DFT results

Within r²SCAN+rVV10, Cu2KClF5 (Ima2) is found to have a conventional cell volume (Z = 4) of 563.0 Å³ and a volume per atom of 15.64 Å³.

GaAlN2 (gallium aluminum nitride) (Pna2_1) was studied in GGA-PBEsol, where its unit cell volume equals 174.6 Å³ and its number of formula units Z equals 4.

Within B3LYP, Tl3AsS4 (Pnma) (remark: it relaxed far from the starting structure) is found to have a volume of the conventional unit cell (32 atoms) of 1084 Å³.

the Hf-Ni compound HfNi7 (P-6m2) was studied in MACE-MPA-0 (machine-learned potential), where its cell volume (8 atoms) equals 95.42 Å³.